crystal	space group	method	remark	enthalpy of mixing ΔH_mix from the Fm3̄m end members Li₂O and Rb₂O [meV atom⁻¹]
cubic ordered Rb₁.₇₅Li₀.₂₅O	P4̄3m	DFT (r2SCAN)	doubtful: the cell and its end members may not have kept one structure	159.5